YGaGe2 (P4/mmm)
functional: LDA
volume of the unit cell (Z = 1): 73.82 Å³

Fe7O8 (Immm)
functional: r2SCAN+U
volume of the unit cell: 316.2 Å³
number of atoms in the cell: 30

CaAgTeF (#129)
functional: PBEsol
volume of the unit cell (8 atoms): 160.5 Å³

TcOF₂ (#36)
functional: r2SCAN+rVV10
volume of the unit cell (16 atoms): 193.0 Å³

OsGa₂ (#70)
functional: HSE06
volume of the unit cell (Z = 8): 338.4 Å³

CuTlTe2 (Fdd2)
functional: PBEsol
volume of the unit cell: 981.3 Å³
number of atoms in the cell: 32
volume per atom: 30.66 Å³

FeRu (#221)
functional: AM05
volume of the unit cell: 24.53 Å³
number of atoms in the cell: 2

alpha-scandium oxyhydroxide (#62)
functional: r2SCAN+rVV10
volume of the unit cell (Z = 4): 156.2 Å³

W₂Ni₁₅AlSb₂ (#166)
functional: r²SCAN
volume of the unit cell (hexagonal axes): 711.6 Å³
number of formula units Z: 3

NbRhCo₂Ni₂ (#44)
functional: HISS
remark: doubtful
volume of the unit cell: 153.8 Å³
number of atoms in the cell: 12

Mg₄RuZn₃ (#123)
functional: PET-OMat-S (machine-learned potential)
volume of the unit cell (8 atoms): 138.5 Å³
volume per atom: 17.32 Å³

MgSiPAs (#160)
functional: PET-MAD-S 1.6 (machine-learned potential)
volume of the unit cell (hexagonal axes, 12 atoms): 270.8 Å³

Na4SnTe4 (P212121)
functional: r2SCAN+rVV10
volume of the unit cell (36 atoms): 1137 Å³
volume per atom: 31.57 Å³

RuNiSi₂ (#31)
functional: PBEsol
volume of the unit cell: 101.0 Å³
number of atoms in the cell: 8
volume per atom: 12.62 Å³

LaRh₂Si₂N (#139)
functional: PBEsol
volume of the unit cell (Z = 2): 187.4 Å³
volume per atom: 15.62 Å³

Sr₇CaTi₈O₂₄ (#221)
functional: r²SCAN
volume of the unit cell: 474.8 Å³
number of formula units Z: 1